Calculated properties

LiRuTeO6 (P-31c) | r2SCAN | volume of the unit cell (Z = 2): 211.1 Å³
Sn5S3SeTe (R3m) | SevenNet-l3i5 (machine-learned potential) | volume of the unit cell (hexagonal axes): 820.6 Å³ | number of atoms in the cell: 30